Computed values

MoTeO$_6$ (R$\bar{3}$), vacancy on the Mo sublattice (V$_{\mathrm{Mo}}$) / r²SCAN with HSE06 band edges / no. of unpaired e⁻ (charge +4) 2 / no. of unpaired e⁻ (charge +2) 0.00 / no. of unpaired e⁻ (charge +1) 1
FePdS$_2$ (P$\bar{6}$m2) / DFT (PBEsol) / density of electronic states g(E) within roughly 0.2 eV on either side of the Fermi level 0.852 states/eV per atom / Fermi velocity averaged over the Fermi surface 2.512 10⁵ m/s / spin polarization around the Fermi energy -26.03 % / polycrystalline shear modulus in the Voigt-Reuss-Hill approximation 37.18 GPa / polycrystalline Young's modulus (Hill) 100.3 GPa / elastic tensor component C$_{11}$ 133.9 GPa
SrNb$_6$O$_{16}$ (Amm2) / r2SCAN meta-GGA / occupation n_4d per Nb atom 2.5 / DOS-weighted average of E − E$_{VBM}$ over occupied Nb 4d states -4.05 eV / occupation n_2p per O atom 4.9 / DOS-weighted average of E − E$_{VBM}$ over occupied O 2p states -2.65 eV
BaCuTiS$_3$ (Cmcm) / r2SCAN meta-GGA / Curie–Weiss θ 12 K
Au$_5$Zn$_3$ (Cmmm) / r2SCAN meta-GGA / ε$_2$^inter(0.5 eV) 96 / ε$_2$^inter(0.75 eV) 44 / ε$_2$^inter(1 eV) 23 / ε$_2$^inter(1.25 eV) 15 / ε$_2$^inter(1.5 eV) 14 / ε$_2$^inter(2 eV) 9.4
NiTi$_2$NbN$_5$ (Cmcm) / r2SCAN meta-GGA / ΔE$_f$ -1.11 eV/atom
Y$_2$C$_3$ (I$\bar{4}$3d) / HSE06 hybrid DFT / density of electronic states g(E) within roughly 0.4 eV on either side of the Fermi level 0.242 states/eV per atom
Cr$_3$WN$_4$ (P$\bar{6}$m2) / r2SCAN meta-GGA / ΔE$_f$ -0.45 eV/atom
Ca$_3$Al$_2$N$_4$ (P2$_1$/c) / HSE06 hybrid DFT / calculated E$_g$ 3.42 eV
YIrH6 (R-3m) / r2SCAN meta-GGA / average electron effective mass 0.71 m₀
PdNb$_2$Se$_6$ (C2/m), neutral vacancy on the Se sublattice (V$_{\mathrm{Se}}$) (site 2 of 3), supercell of 27 atoms / HISS / density of electronic states g(E) within roughly 0.4 eV on either side of the Fermi level 0.148 states/eV per atom
Sr2OTe (P4/nmm) / r²SCAN+rVV10 shifted to the HSE06 gap / direct absorption onset at α = 1 μm⁻¹ 3.22 eV / calculated absorption threshold measured from the band-gap energy 0.42 eV / direct absorption onset at α = 10 μm⁻¹ 3.94 eV / direct contribution to the absorption coefficient at 589 nm 0.00 per μm / ideal solar cell efficiency η (thickness L = 0.5 μm, direct absorption) 2.4 %
Ti$_6$FeZn$_2$ (P$\bar{6}$2m) / r2SCAN meta-GGA / product of resistivity and electron mean free path along the least favourable axis 35.6 ×10⁻¹⁶ Ω m²
Ba2PdAuBi2 (P-6m2) / r²SCAN+rVV10 / average net Bader charge per Ba atom 1.33 e / average net Bader charge per Pd atom -0.73 e / average net Bader charge per Au atom -0.82 e / average net Bader charge per Bi atom -0.55 e
Rb$_3$KSr$_3$Bi(CO$_3$)$_4$SF$_3$ (Pmm2) / HSE06 with spin-orbit coupling / conduction-band-edge spin splitting calculated with HSE06 733 meV / HSE06 linear spin-splitting constant α$_{CBM}$ 5.98 eV Å / Rashba contribution to the spin texture at the conduction band edge (HSE06) 9 % / proportion of conduction band edge spin polarization along one axis, HSE06 hybrid functional 79 % / HSE06-calculated overall uniaxial share of spin polarisation at the conduction band edge 79 % / valley splitting energy at the top of the valence band with the HSE06 hybrid functional 0.000 meV
kyanite (Al$_2$SiO$_5$), substitutional Mn on the Al site (Mn$_{\mathrm{Al}}$) (site 4 of 4), 1/8 substitution / r2SCAN meta-GGA / total spin moment m$_s$ of the cell 4 μ_B / maximum atom-resolved spin moment 3.444 μ_B